Formula, Method, Calculated VBM–CBM gap [eV], lab value
sillenite Bi12GeO20, DFT-HSE06, 3.62, "optical gap = 3.2 eV (sillenite, single crystal, approximate, uncertainty 0.5 eV)"